Computed values

[DFT (r2SCAN)] La₂GaAlN₄ (Pbca): unit cell volume = 926.7 Å³, number of formula units Z = 8
[r²SCAN+rVV10] RaCd₂P₂ (P3̄m1): unit cell volume = 131.9 Å³, number of formula units Z = 1
[DFT-PBEsol] YBiH₂O₄ (Pm): unit cell volume = 92.82 Å³, number of formula units Z = 1
[DFT-PBEsol] CdSiF6 (R-3): unit cell volume (hexagonal axes) = 304.7 Å³, number of formula units Z = 3
[DFT (r2SCAN)] ordered AgZn₂Al₀.₅Ga₀.₅Se₄ (Amm2): unit cell volume = 758.2 Å³, number of atoms in the cell = 32
[SCAN+rVV10] Ir₂Rh₃Ag (P3m1): unit cell volume (6 atoms) = 84.30 Å³
[DFT (r2SCAN)] GdSc₂Ge₂ (I4/mmm): unit cell volume = 222.4 Å³, number of atoms in the cell = 10
[DFT (r2SCAN)] AuCu₅Sn₆ (P3̄1m): unit cell volume = 232.2 Å³, number of formula units Z = 1
[PET-OMAD-S (machine-learned potential)] Co3NiIn12 (Amm2): unit cell volume = 645.2 Å³, number of formula units Z = 2
[r²SCAN+U] CuCd(AsO₄)(OH) (Pnma): unit cell volume (Z = 4) = 394.9 Å³, volume per atom = 10.97 Å³
[r²SCAN+rVV10] Li2CeP2 (P-3m1): unit cell volume (5 atoms) = 98.40 Å³
[PET-OMat-S (machine-learned potential)] SnAg3Au3In5 (P3m1): unit cell volume = 285.7 Å³, number of formula units Z = 1, volume per atom = 23.81 Å³
[DFT (r2SCAN)] Mg₃ScO₄ (Cmmm): unit cell volume = 158.7 Å³, number of atoms in the cell = 16
[rev-vdW-DF2] Ge₅Si₃ (P3m1): unit cell volume = 180.3 Å³, number of formula units Z = 1, volume per atom = 22.54 Å³
[DFT-PBEsol] ordered Mg₀.₁₂₅Cd₀.₂₅Zn₀.₆₂₅O (Pm): unit cell volume = 205.4 Å³, number of atoms in the cell = 16
[DFT (r2SCAN)] Ca8Fe3N8 (C2/m): unit cell volume = 600.0 Å³, number of atoms in the cell = 38, volume per atom = 15.79 Å³